According to SevenNet-0 (machine-learned potential), Sc₂O₂Te [P3̄m1, no. 164] has an elastic constant C44 of 42.40 GPa, a Poisson's ratio (Hill average) of 0.313, a longitudinal speed of sound in a polycrystal of 5.053 km/s, a transverse speed of sound in a polycrystal of 2.636 km/s and an elastic Debye temperature of 345.6 K.